Computed values

* BiZn₂O₂(PO₄) in Pnma, orthorhombic: r2SCAN+rVV10 conventional cell volume (40 atoms) 484.4 Å³
* tetragonal CrB in I4₁/amd, tetragonal: PBEsol cell volume V 130.1 Å³, number of atoms in the cell 16, volume per atom 8.130 Å³
* D019 Co₃Pt: r2SCAN volume of the unit cell 95.92 Å³, number of formula units Z 2
* Lu₃ScIn₄ in I4/mmm, tetragonal: r2SCAN+SOC volume of the unit cell 382.9 Å³, number of formula units Z 2
* Pt₃CoGe₄ in Pm, monoclinic: r2SCAN+rVV10 volume of the unit cell 122.4 Å³, number of formula units Z 1, volume per atom 15.29 Å³
* BaPbZr₂O₆ in P4/mmm, tetragonal: r2SCAN unit cell volume 146.5 Å³, number of atoms in the cell 10, volume per atom 14.65 Å³
* K4HClBr2 in P2/m: r2SCAN+D4 unit cell volume (8 atoms) 254.0 Å³
* Li5Au6Ge in Immm: r2SCAN unit cell volume 363.8 Å³, number of atoms in the cell 24
* Ni₉Sn₂Te in P4/mmm, tetragonal: r2SCAN unit cell volume 151.3 Å³, number of formula units Z 1
* Y3TlZnP4 in P-43m: BLYP cell volume 287.1 Å³, number of formula units Z 1
* TeAs₂ in P3̄m1, trigonal: PET-MAD-S 1.6+D3(BJ) (machine-learned potential) volume of the conventional unit cell (Z = 3) 228.8 Å³, volume per atom 25.42 Å³
* kesterite Li₂CuPS₄: SCAN+rVV10 cell volume (16 atoms) 291.1 Å³
* ThRhAs in P4/nmm, tetragonal: r2SCAN volume of the unit cell (Z = 2) 135.6 Å³
* Fe5CoPd2 in R-3m: r2SCAN unit-cell volume (hexagonal axes, 24 atoms) 309.4 Å³, volume per atom 12.89 Å³
* CoNiSi₄ in P4/mmm, tetragonal: PBEsol unit cell volume 75.78 Å³, number of formula units Z 1
* Pb₄C₃Ge in P3m1, trigonal: rev-vdW-DF2 cell volume (Z = 1) 176.1 Å³